{"compound": "CaAu2F12", "space_group": "C2", "method": "r2SCAN+rVV10 and r2SCAN", "maximum effective transverse piezoelectric stress constant of a clamped thin film [C/m²]": 0.21, "highest figure of merit for piezoelectric energy harvesting [GPa]": 1.3}